DFT results

| formula | space group | theory | result |
|---|---|---|---|
| hexagonal YSiB | P-6m2, No. 187 | GGA-PBEsol | PBEsol temperature derivative of pressure at constant volume and 300 K 3.23 MPa/K |
| orthorhombic AlHf<sub>3</sub>N | Cmcm, No. 63 | GGA-PBEsol | PBEsol temperature derivative of pressure at constant volume and 300 K 3.20 MPa/K; PBEsol magnitude of the mean linear thermal expansivity at T = 300 K 6.8 ppm/°C |
| LiAlO2 | I-42d | GGA-PBEsol | PBEsol temperature derivative of pressure at constant volume and 300 K 2.81 MPa/K |
| U3Zr2Ir15 | P4/mmm | GGA-PBEsol | PBEsol temperature derivative of pressure at constant volume and 300 K 5.81 MPa/K |
| rhombohedral AuLu<sub>3</sub>Rb<sub>2</sub>O<sub>6</sub> | R-3m, No. 166 | GGA-PBEsol | PBEsol temperature derivative of pressure at constant volume and 300 K 3.11 MPa/K |
| cubic potassium hexaboride | Pm-3m, No. 221 | GGA-PBEsol | PBEsol temperature derivative of pressure at constant volume and 300 K 1.92 MPa/K |